Computed values

PBEsol gives Al₃NP₂ (space group P3m1) a G_VRH of 47.43 GPa, an E_Hill of 123.3 GPa, a stiffness matrix element C11 of 161.9 GPa, a stiffness matrix element C12 of 67.88 GPa, a stiffness matrix element C13 of 59.40 GPa and a stiffness matrix element C33 of 232.7 GPa.